First-principles data

We ran r2SCAN on Zr$_2$TaC$_2$ (C2/c, no. 15) and found that its Zr 4d electron count per atom (filled states) is 2.9, its barycentre of the filled part of the Zr 4d band referenced to the Fermi energy is -2.60 eV, its Ta 5d electron count per atom (filled states) is 3.7, its C 2p electron count per atom (filled states) is 3.3 and its barycentre of the filled part of the C 2p band referenced to the Fermi energy is -3.65 eV.
When GdBiO$_2$Br$_2$ (P4mm, no. 99) is calculated with r2SCAN+rVV10, the Gd 5d electron count per atom (filled states) is 1.2, the DOS-weighted average of E − E$_{VBM}$ over occupied Gd 5d states is -2.79 eV, the Gd 4f electron count per atom (filled states) is 7.1, the DOS-weighted average of E − E$_{VBM}$ over occupied Gd 4f states is -3.22 eV, the Bi 6s electron count per atom (filled states) is 1.8 and the DOS-weighted average of E − E$_{VBM}$ over occupied Bi 6s states is -8.21 eV.
When V$_2$Fe$_2$Co$_2$GeSi (P$\bar{4}$m2, no. 115) is calculated with r2SCAN, the V 3d electron count per atom (filled states) is 3.9, the barycentre of the filled part of the V 3d band referenced to the Fermi energy is -2.71 eV, the Fe 3d electron count per atom (filled states) is 7.0, the barycentre of the filled part of the Fe 3d band referenced to the Fermi energy is -2.03 eV, the Co 3d electron count per atom (filled states) is 7.9 and the barycentre of the filled part of the Co 3d band referenced to the Fermi energy is -2.47 eV.
When C11H9Cl2NO5 (P-1) is calculated with r2SCAN+rVV10, the N 2p electron count per atom (filled states) is 3.2, the DOS-weighted average of E − E$_{VBM}$ over occupied N 2p states is -7.01 eV, the Cl 3p electron count per atom (filled states) is 5.1 and the DOS-weighted average of E − E$_{VBM}$ over occupied Cl 3p states is -3.62 eV.
We ran r2SCAN on TiPd$_5$Zn$_4$ (P4/mmm, no. 123) and found that its Ti 3d electron count per atom (filled states) is 2.8, its barycentre of the filled part of the Ti 3d band referenced to the Fermi energy is -1.87 eV, its Pd 4d electron count per atom (filled states) is 9.5, its barycentre of the filled part of the Pd 4d band referenced to the Fermi energy is -3.46 eV, its Zn 3d electron count per atom (filled states) is 10 and its barycentre of the filled part of the Zn 3d band referenced to the Fermi energy is -7.51 eV.
When Ba2MgGa4Ge3 (P-4m2) is calculated with r2SCAN, the Ba 5p electron count per atom (filled states) is 5.9, the barycentre of the filled part of the Ba 5p band referenced to the Fermi energy is -14.06 eV, the Ga 4s electron count per atom (filled states) is 1.3, the barycentre of the filled part of the Ga 4s band referenced to the Fermi energy is -6.24 eV, the Ga 4p electron count per atom (filled states) is 2.4 and the barycentre of the filled part of the Ga 4p band referenced to the Fermi energy is -3.35 eV.
When Nb$_2$C (Pnnm, no. 58) is calculated with r2SCAN, the Nb 4d electron count per atom (filled states) is 4.0, the barycentre of the filled part of the Nb 4d band referenced to the Fermi energy is -2.61 eV, the C 2p electron count per atom (filled states) is 3.2 and the barycentre of the filled part of the C 2p band referenced to the Fermi energy is -4.12 eV.
When NiCo$_2$IrSe$_8$ (P2/m, no. 10) is calculated with r2SCAN, the Se 4p electron count per atom (filled states) is 4.3 and the barycentre of the filled part of the Se 4p band referenced to the Fermi energy is -4.51 eV.